1. Ca$_4$SbAsI$_2$ [P2/m]: r2SCAN+rVV10 energy above hull 19 meV/atom, cohesive energy 3.76 eV/atom, density 3.93 g/cm³, formation energy with spin-orbit coupling -1.548 eV/atom
2. C$_{15}$H$_{16}$Cl$_4$S$_2$Sn [C2/c]: r2SCAN+rVV10 energy above hull 102 meV/atom, cohesive energy 4.62 eV/atom, density 1.87 g/cm³, formation energy with spin-orbit coupling -0.198 eV/atom
3. K$_4$Ce$_3$AcSe$_8$ [R$\bar{3}$m]: r2SCAN+rVV10 energy above hull 4 meV/atom, cohesive energy 4.68 eV/atom, density 4.68 g/cm³, formation energy with spin-orbit coupling -2.038 eV/atom
4. C$_{23}$H$_{24}$Cl$_2$CoN$_5$O$_2$P [P1]: r2SCAN+rVV10 energy above hull 217 meV/atom, cohesive energy 4.90 eV/atom, density 1.59 g/cm³
5. KBeScTe3 [Cmcm]: r2SCAN+rVV10 energy above hull 23 meV/atom, cohesive energy 3.88 eV/atom, density 4.50 g/cm³, formation energy with spin-orbit coupling -1.111 eV/atom
6. ScIn$_3$F$_6$ [I4/m]: r2SCAN energy above hull 119 meV/atom, cohesive energy 4.36 eV/atom, density 4.53 g/cm³
7. Ca$_2$LuNbO$_6$ [P2$_1$/c]: r2SCAN energy above hull 0.0 meV/atom, cohesive energy 6.60 eV/atom, density 5.77 g/cm³
8. K$_2$CdBr$_2$F$_2$ [I4/mmm]: r2SCAN+rVV10 energy above hull 0.0 meV/atom, cohesive energy 3.36 eV/atom, density 3.98 g/cm³
9. RbBBr3 [Pnnm]: r2SCAN+rVV10 energy above hull 6 meV/atom, cohesive energy 3.46 eV/atom, density 3.95 g/cm³
10. KNiIrF$_6$ [Imma]: r2SCAN+U energy above hull 61 meV/atom, density 5.01 g/cm³, formation energy with spin-orbit coupling -2.174 eV/atom
11. MnIn$_2$GaO$_6$ [P1]: r2SCAN+U energy above hull 57 meV/atom, density 6.66 g/cm³
12. TlHgCrF$_6$ [P312]: r2SCAN+U energy above hull 35 meV/atom, density 5.86 g/cm³, formation energy with spin-orbit coupling -2.296 eV/atom